Simulation summary

| compound | space group | theory | result |
|---|---|---|---|
| InGa3BiSb3 | R3m | r2SCAN | volume of the conventional unit cell (hexagonal axes) 748.3 Å³; number of formula units Z 3 |
| orthorhombic ordered NbAs₀.₅P₀.₅ | Imm2 | PBE | volume of the conventional unit cell 134.5 Å³; number of atoms in the cell 8 |
| cubic Ba₆ScPbO₂ | Fm3̄m | r2SCAN | volume of the conventional unit cell (Z = 4) 1350 Å³ |
| ScIrSn | P-62m | r²SCAN+D3(BJ) | volume of the conventional unit cell (Z = 3) 166.5 Å³ |